CaBiO2Br (Cmcm)
functional: r2SCAN+rVV10
net magnetic moment: 0.00 μB/atom